Simulation summary

Formula, Space group, Case, Theory, Remark, Energy of substitution [eV]
Ru3CoAl4, P4/mmm, "point defect Pt_{Co}, on 1 of 4 sublattice sites", optB86b-vdW, doubtful: it includes the strain energy of another functional's geometry, -1.11
WAs2, C2/m, "V substituting for W, 1 in 12", r2SCAN, -, -1.20